Computed values

Task: estimate the r2SCAN+rVV10 result for hexagonal Y₆PdTe₂ (space group P6̄2m).
Answer: minimum Y–Pd interatomic distance 2.87 Å and minimum Y–Te interatomic distance 3.23 Å

Q: What does r2SCAN meta-GGA give for hexagonal LaAgSi (space group P6₃mc)?
A: The minimum Ag–Si interatomic distance is 2.58 Å and the minimum La–Si interatomic distance is 3.27 Å.

Q: What does r2SCAN meta-GGA give for orthorhombic Sc₃MoC₄ (space group Immm)?
A: The closest C–C contact distance is 1.45 Å, the minimum Mo–C interatomic distance is 2.21 Å and the minimum Sc–C interatomic distance is 2.35 Å.

Q: What does r2SCAN meta-GGA give for tetragonal ZnGa₄ (space group P4/mmm)?
A: The closest Ga–Ga contact distance is 2.61 Å and the minimum Zn–Ga interatomic distance is 2.67 Å.

Task: estimate the r2SCAN meta-GGA result for orthorhombic potassium lanthanum fluoride (KLaF₄) (space group Pnma).
Answer: minimum La–F interatomic distance 2.34 Å and minimum K–F interatomic distance 2.61 Å

Task: estimate the r2SCAN meta-GGA result for monoclinic NbFe₃Al₂ (space group C2/m).
Answer: minimum Fe–Al interatomic distance 2.49 Å and minimum Nb–Fe interatomic distance 2.56 Å

Task: estimate the r2SCAN meta-GGA result for FeNi2Cu (space group R-3m).
Answer: minimum Fe–Ni interatomic distance 2.48 Å and closest Cu–Cu contact distance 2.50 Å

Task: estimate the r2SCAN meta-GGA result for Ca3Cu4Zn4 (space group I-43m).
Answer: minimum Cu–Zn interatomic distance 2.35 Å and minimum Ca–Zn interatomic distance 3.08 Å

Task: estimate the r2SCAN+U result for orthorhombic manganese(II) titanate (MnTiO₃) (space group Cmcm).
Answer: minimum Ti–O interatomic distance 1.71 Å and minimum Mn–O interatomic distance 1.97 Å

Task: estimate the r2SCAN meta-GGA result for orthorhombic LaCoNi (space group Imma).
Answer: closest Co–Co contact distance 2.43 Å, minimum Co–Ni interatomic distance 2.62 Å and minimum La–Ni interatomic distance 2.91 Å

Task: estimate the r2SCAN meta-GGA result for orthorhombic LaPdAg (space group Pnma).
Answer: minimum Pd–Ag interatomic distance 2.86 Å and minimum La–Pd interatomic distance 3.05 Å

Task: estimate the r2SCAN meta-GGA result for cubic MnRuIrSi (space group F4̄3m).
Answer: minimum Mn–Ir interatomic distance 2.57 Å, minimum Mn–Ru interatomic distance 2.57 Å and minimum Ru–Si interatomic distance 2.57 Å

Q: What does r2SCAN meta-GGA give for orthorhombic Y₆RhZn₅ (space group Cmmm)?
A: The minimum Y–Rh interatomic distance is 2.99 Å and the minimum Y–Zn interatomic distance is 3.02 Å.

Q: What does r2SCAN+rVV10 give for monoclinic Tl₃Ac₂NpS₆ (space group C2/m)?
A: The minimum Np–S interatomic distance is 2.83 Å, the minimum Ac–S interatomic distance is 2.98 Å and the minimum Tl–S interatomic distance is 3.22 Å.

Task: estimate the r2SCAN meta-GGA result for RhPd2Cu9 (space group P4/mmm).
Answer: closest Cu–Cu contact distance 2.58 Å, minimum Rh–Cu interatomic distance 2.58 Å and minimum Pd–Cu interatomic distance 2.59 Å

Q: What does r2SCAN+U give for monoclinic KMg₂MoF₈ (space group C2/m)?
A: The minimum Mg–F interatomic distance is 1.93 Å, the minimum Mo–F interatomic distance is 2.05 Å and the minimum K–F interatomic distance is 2.56 Å.

Task: estimate the r2SCAN meta-GGA result for LaNi4In (space group F-43m).
Answer: closest Ni–Ni contact distance 2.49 Å, minimum La–Ni interatomic distance 2.96 Å and minimum Ni–In interatomic distance 2.96 Å

Q: What does r2SCAN meta-GGA give for monoclinic Ni₈Pt₃Ga (space group Cm)?
A: The closest Ni–Ni contact distance is 2.44 Å, the minimum Ni–Ga interatomic distance is 2.50 Å and the minimum Ni–Pt interatomic distance is 2.52 Å.

Q: What does r2SCAN meta-GGA give for Tb3CuSnS7 (space group P63)?
A: The minimum Cu–S interatomic distance is 2.21 Å, the minimum Sn–S interatomic distance is 2.38 Å and the minimum Tb–S interatomic distance is 2.73 Å.

Q: What does r2SCAN meta-GGA give for tetragonal Hf₄NbZn₅ (space group P4/mmm)?
A: The minimum Nb–Zn interatomic distance is 2.76 Å and the minimum Hf–Zn interatomic distance is 2.82 Å.

Task: estimate the r2SCAN meta-GGA result for K2Cd2Si2O7 (space group P-31m).
Answer: minimum Si–O interatomic distance 1.63 Å, minimum Cd–O interatomic distance 2.33 Å and minimum K–O interatomic distance 2.80 Å

Task: estimate the r2SCAN+U result for Ca6NpO8 (space group Fm-3m).
Answer: minimum Np–O interatomic distance 2.23 Å and minimum Ca–O interatomic distance 2.42 Å

Q: What does r2SCAN+U give for triclinic Cu₃ZnV₄O₁₄ (space group P1)?
A: The minimum V–O interatomic distance is 1.65 Å, the minimum Cu–O interatomic distance is 1.91 Å and the minimum Zn–O interatomic distance is 1.98 Å.

Task: estimate the r2SCAN meta-GGA result for hexagonal Eu₇H₁₂Br₂ (space group P6̄).
Answer: minimum Eu–H interatomic distance 2.33 Å and minimum Eu–Br interatomic distance 3.11 Å